Simulation summary

Within r²SCAN with spin–orbit coupling, tetragonal Ba2Ca2Sb2S (I4/mmm) (remark: The undoped crystal's own electrons and holes change the coefficient by 10 μV/K or more up to 10¹⁸ per cm³ at 900 K, and the second set's often at heavier doping and lower temperature too. Those values hang on the gap, and on giving electrons and holes the same relaxation time. r2SCAN usually makes a gap too narrow. HSE06 gives these bands a gap of 0.88 eV) is found to have a undoped Seebeck coefficient (900 K) of -116 μV/K.
monoclinic In2Te2S (C2/m) was studied in r²SCAN with spin–orbit coupling, where its undoped Seebeck coefficient (900 K) equals -459 μV/K.
Within HSE06 with spin–orbit coupling, Sr2SnSbP (P21/m) is found to have a undoped Seebeck coefficient (best conducting, 600 K) of -592 μV/K, a undoped Seebeck coefficient (best conducting, 900 K) of -413 μV/K, a undoped Seebeck coefficient (second, 600 K) of -418 μV/K, a undoped Seebeck coefficient (second, 900 K) of -266 μV/K, a undoped Seebeck coefficient (third, 600 K) of -326 μV/K and a undoped Seebeck coefficient (third, 900 K) of -249 μV/K.
monoclinic CaSn5Se6 (C2/m) was studied in HSE06 with spin–orbit coupling, where its undoped Seebeck coefficient (300 K) equals 19 μV/K, its undoped Seebeck coefficient (600 K) equals 15 μV/K and its undoped Seebeck coefficient (900 K) equals 10 μV/K.
Within r²SCAN with spin–orbit coupling, tetragonal Ca4SbAsO (I4mm) is found to have a undoped Seebeck coefficient (a, 900 K) of -234 μV/K and a undoped Seebeck coefficient (c, 900 K) of -106 μV/K.
tetragonal Bi2PdO4 (P4/ncc) was studied in HSE06 with spin–orbit coupling, where its undoped Seebeck coefficient (a, 900 K) equals -871 μV/K and its undoped Seebeck coefficient (c, 900 K) equals 490 μV/K.
wurtzite CdTe (P63mc) was studied in r²SCAN with spin–orbit coupling (remark: The undoped crystal's own electrons and holes change the coefficient by 10 μV/K or more up to 10¹⁸ per cm³ at 900 K, and the second set's often at heavier doping and lower temperature too. Those values hang on the gap, and on giving electrons and holes the same relaxation time. r2SCAN usually makes a gap too narrow. HSE06 gives these bands a gap of 1.32 eV), where its undoped Seebeck coefficient (600 K) equals -642 μV/K and its undoped Seebeck coefficient (900 K) equals -422 μV/K.
Within r²SCAN with spin–orbit coupling, triclinic Cu2WO4 (P-1) (remark: The undoped crystal's own electrons and holes change the coefficient by 10 μV/K or more up to 10¹⁹ per cm³ at 900 K, and the second set's often at heavier doping and lower temperature too. Those values, of which some even have their sign reversed, hang on the gap, and on giving electrons and holes the same relaxation time. r2SCAN usually makes a gap too narrow. HSE06 gives these bands a gap of 2.29 eV; The holes are so heavy that they may hop rather than move in bands, which the calculation assumes) is found to have a undoped Seebeck coefficient (best conducting, 600 K) of -801 μV/K, a undoped Seebeck coefficient (best conducting, 900 K) of -612 μV/K, a undoped Seebeck coefficient (second, 600 K) of -425 μV/K, a undoped Seebeck coefficient (second, 900 K) of -254 μV/K, a undoped Seebeck coefficient (third, 600 K) of -113 μV/K and a undoped Seebeck coefficient (third, 900 K) of -132 μV/K.
Ca5Sb3F (I4/mcm) was studied in r²SCAN with spin–orbit coupling (remark: The undoped crystal's own electrons and holes change the coefficient by 10 μV/K or more up to 10¹⁹ per cm³ at 900 K, and the second set's often at heavier doping and lower temperature too. Those values hang on the gap, and on giving electrons and holes the same relaxation time. r2SCAN usually makes a gap too narrow. HSE06 gives these bands a gap of 0.81 eV), where its undoped Seebeck coefficient (a, 600 K) equals 202 μV/K, its undoped Seebeck coefficient (a, 900 K) equals 124 μV/K, its undoped Seebeck coefficient (c, 600 K) equals -293 μV/K and its undoped Seebeck coefficient (c, 900 K) equals -245 μV/K.
Within r²SCAN with spin–orbit coupling, SrGaSbO (P63mc) is found to have a undoped Seebeck coefficient (900 K) of -55 μV/K.
Within r²SCAN with spin–orbit coupling, La2CuSbS5 (Ima2) is found to have a undoped Seebeck coefficient (a, 900 K) of -594 μV/K, a undoped Seebeck coefficient (b, 900 K) of -382 μV/K and a undoped Seebeck coefficient (c, 900 K) of 58 μV/K.
Within r²SCAN with spin–orbit coupling, monoclinic AgSnVO5 (C2/c) (remark: The undoped crystal's own electrons and holes change the coefficient by 10 μV/K or more up to 10¹⁸ per cm³ at 900 K, and the second set's often at heavier doping and lower temperature too. Those values hang on the gap, and on giving electrons and holes the same relaxation time. r2SCAN usually makes a gap too narrow. HSE06 gives these bands a gap of 2.76 eV; The holes are so heavy that they may hop rather than move in bands, which the calculation assumes) is found to have a undoped Seebeck coefficient (900 K) of -772 μV/K.
Within r²SCAN with spin–orbit coupling, BiIn3S6 (P21/m) is found to have a undoped Seebeck coefficient (best conducting, 900 K) of -641 μV/K.
Within HSE06 with spin–orbit coupling, half-Heusler HfIrSb (F-43m) is found to have a undoped Seebeck coefficient (900 K) of -73 μV/K.
o-SiP was studied in HSE06 with spin–orbit coupling, where its undoped Seebeck coefficient (a, 900 K) equals -813 μV/K and its undoped Seebeck coefficient (b, 900 K) equals -944 μV/K.
orthorhombic Tl2SnO3 (Pnma) was studied in HSE06 with spin–orbit coupling, where its undoped Seebeck coefficient (a, 900 K) equals -465 μV/K, its undoped Seebeck coefficient (b, 900 K) equals -177 μV/K and its undoped Seebeck coefficient (c, 900 K) equals -615 μV/K.